Calculated properties

Task: estimate the r²SCAN+rVV10 result for NpSbTe4 (space group C2/m).
Answer: volume of the unit cell (12 atoms) 418.8 Å³

Task: estimate the vdW-DF3-opt1 result for YAgCuPb (space group F-43m).
Answer: volume of the unit cell (16 atoms) 324.8 Å³

Q: What does r²SCAN give for Hf4TiMo (space group Amm2)?
A: The volume of the unit cell is 243.7 Å³, the number of atoms in the cell is 12 and the volume per atom is 20.31 Å³.

Task: estimate the PBE0 result for potassium (space group Im-3m, No. 229).
Answer: volume of the unit cell 151.3 Å³ and number of atoms in the cell 2

Task: estimate the r²SCAN result for La4Pt2Zn3Ag3 (space group Fmm2).
Answer: volume of the unit cell (48 atoms) 1128 Å³

Q: What does r²SCAN give for CsLaHf2S6 (space group P-31m)?
A: The volume of the unit cell is 331.1 Å³ and the number of atoms in the cell is 10.

Q: What does GGA-PBE give for HfSnO4 (space group F-43m, No. 216)?
A: The volume of the unit cell is 720.3 Å³ and the number of formula units Z is 4.

Task: estimate the r²SCAN result for BaPbCa2SbBiS (space group I4mm).
Answer: volume of the unit cell (Z = 2) 482.5 Å³

Q: What does GGA-PBEsol give for Ti2RuSi2 (space group P4/mbm, No. 127)?
A: The volume of the unit cell (Z = 2) is 143.2 Å³.

Task: estimate the r²SCAN result for scheelite-type thallium pertechnetate.
Answer: volume of the unit cell 429.8 Å³, number of formula units Z 4 and volume per atom 17.91 Å³

Task: estimate the rev-vdW-DF2 result for AlBNAs (space group P3m1, No. 156).
Answer: volume of the unit cell (4 atoms) 56.14 Å³ and volume per atom 14.04 Å³

Task: estimate the r²SCAN result for ordered Mg0.6Zn0.2Cd0.2 (space group Cm, No. 8).
Answer: volume of the unit cell 207.8 Å³ and number of atoms in the cell 10

Task: estimate the SevenNet-l3i5 (machine-learned potential) result for CdHg4Se2STe2 (space group Cm, No. 8).
Answer: volume of the unit cell 643.8 Å³, number of formula units Z 2 and volume per atom 32.19 Å³

Q: What does GGA-PBEsol give for niggliite (PtSn)?
A: The volume of the unit cell (Z = 2) is 80.13 Å³ and the volume per atom is 20.03 Å³.

Task: estimate the PET-OMat-S (machine-learned potential) result for In2B5P2Sb5 (space group Cm, No. 8).
Answer: volume of the unit cell (Z = 2) 549.4 Å³

Task: estimate the HSEsol result for Hf3ZrCN3 (space group Pmmm, No. 47).
Answer: volume of the unit cell 93.19 Å³, number of atoms in the cell 8 and volume per atom 11.65 Å³

Task: estimate the vdW-DF2 result for TiSn3Se8 (space group P2/m, No. 10) (remark: doubtful: it relaxed to a cell whose proportions differ from the given one's by over 8%).
Answer: volume of the unit cell 343.6 Å³ and number of formula units Z 1

Q: What does r²SCAN give for Sc7Zn3B12 (space group Pmmm, No. 47)?
A: The volume of the unit cell (22 atoms) is 246.4 Å³.

Task: estimate the HISS result for BaScSi (space group P4/nmm, No. 129).
Answer: volume of the unit cell (6 atoms) 174.2 Å³

Task: estimate the MS-PBEl result for MgCd2HgS4 (space group Pm, No. 6).
Answer: volume of the unit cell 203.2 Å³, number of formula units Z 1 and volume per atom 25.40 Å³

Q: What does GGA-PBEsol give for ordered Ti0.25Zr0.75O2 (space group C222, No. 21)?
A: The volume of the unit cell is 324.7 Å³, the number of atoms in the cell is 24 and the volume per atom is 13.53 Å³.

Q: What does Stillinger-Weber (force field) give for wurtzite HgTe (space group P63mc)?
A: The volume of the unit cell (Z = 2) is 134.8 Å³.

Q: What does r²SCAN+rVV10 give for LiYC3Te2 (space group P21/m, No. 11)?
A: The volume of the unit cell is 572.3 Å³ and the number of formula units Z is 4.

Q: What does PET-OMat-S (machine-learned potential) give for Y6CSe5 (space group C2/m, No. 12)?
A: The volume of the unit cell (24 atoms) is 551.8 Å³.

Q: What does r²SCAN give for antifluorite Rb2Se (space group Fm-3m)?
A: The volume of the unit cell (12 atoms) is 522.1 Å³.

Q: What does HSE06 give for MgMo2O7 (space group C2)?
A: The volume of the unit cell (Z = 2) is 533.8 Å³ and the volume per atom is 26.69 Å³.

Q: What does PET-OMAD-S (machine-learned potential) give for Li2Sn (space group P63/mmc, No. 194)?
A: The volume of the unit cell is 110.0 Å³ and the number of formula units Z is 2.

Q: What does r²SCAN give for TiPtCu2 (space group I-4m2, No. 119)?
A: The volume of the unit cell (Z = 2) is 107.8 Å³ and the volume per atom is 13.47 Å³.

Task: estimate the GGA-PBEsol result for BaHfP2 (space group C2/m, No. 12).
Answer: volume of the unit cell (Z = 2) 188.2 Å³

Q: What does r²SCAN give for CrPt2Ga (space group P4/mmm, No. 123)?
A: The volume of the unit cell (Z = 1) is 59.11 Å³.

Task: estimate the r²SCAN result for La5AgSe8 (space group I-4, No. 82).
Answer: volume of the unit cell (Z = 2) 746.2 Å³

Task: estimate the PET-OMAD-S (machine-learned potential) result for B1 indium nitride.
Answer: volume of the unit cell (8 atoms) 100.6 Å³